First-principles data

Cu17Al16Si4O42 (Cm) by r2SCAN+U+rVV10 => unit-cell volume 1608 Å³, number of atoms in the cell 158, volume per atom 10.18 Å³
SrCaNCl (R3m, rhombohedral) by GGA-PBEsol => unit cell volume (hexagonal axes, Z = 3) 244.0 Å³, volume per atom 20.33 Å³
La<sub>2</sub>Zn<sub>6</sub>SiGe (Amm2, orthorhombic) by HSE => volume of the unit cell 387.7 Å³, number of atoms in the cell 20
CaCe3Se4 (Cmmm) by HSE => volume of the unit cell 430.0 Å³, number of formula units Z 2, volume per atom 26.87 Å³
CaGeO3 perovskite (Pnma) by revPBE => unit cell volume 220.4 Å³, number of atoms in the cell 20
TaGa<sub>2</sub> (P6/mmm, hexagonal) by PET-OMAD-S (machine-learned potential) => cell volume (Z = 1) 47.01 Å³, volume per atom 15.67 Å³
Ta<sub>3</sub>Nb<sub>3</sub>Ga<sub>2</sub> (Pmm2, orthorhombic) by PET-MAD-S 1.6 (machine-learned potential) => volume of the conventional unit cell 138.1 Å³, number of formula units Z 1
potassium trifluoroargentate(II) (I4/mcm, tetragonal) by GGA-PBE => unit cell volume (Z = 4) 337.6 Å³, volume per atom 16.88 Å³
LuAg<sub>2</sub> (I4/mmm, tetragonal) by r2SCAN+D4 => conventional cell volume 119.0 Å³, number of formula units Z 2
thallium oxychloride (Pmmn, orthorhombic) by r2SCAN+rVV10 => cell volume (Z = 2) 125.3 Å³
Ca2SrFeO6 (I4/m) by r²SCAN (remark: doubtful) => cell volume (Z = 2) 259.8 Å³, volume per atom 12.99 Å³
Mo7WCr (Fmm2) by r²SCAN => conventional cell volume (36 atoms) 548.2 Å³